First-principles data

Task: estimate the r²SCAN result for Zn2Al2S5 (zinc aluminum sulfide) (space group P2_1) (T/K = 600).
Answer: cubic forces at classical thermal displacements percent of harmonic 25, four phonon percent of heat carrying phonons scattering 13 and tunnelling percent of conductivity 5